Simulation summary

Li7N2F (R3m) by DFT-PBEsol -> density 1.72 g/cm³
cubic Li8 O1 Se3 (Pm-3m, cubic) by PET-OMAD-S+D3(BJ) (machine-learned potential) -> shear modulus (Hill average) 30.32 GPa, Young's modulus (Hill average) 75.10 GPa, highest zone-centre vibration of the computed cell 566.9 cm⁻¹, Poisson's ratio (Hill average) 0.238
trigonal Ge1 Mg1 O6 Te1 (P312, trigonal) by DFT-PBE -> density 5.23 g/cm³, cohesive energy 4.51 eV/atom
orthorhombic intermetallic Na3In2Sn2Bi (Cmcm, orthorhombic) by DFT (LDA) -> net moment 0.00 μB/atom